DFT results

Within RPA on RPBE's orbitals, for r²SCAN's lowest face, HfRuSb (F$\bar{4}$3m, no. 216) is found to have an E$_{surf}$ (RPA) of 1.63 J m-2.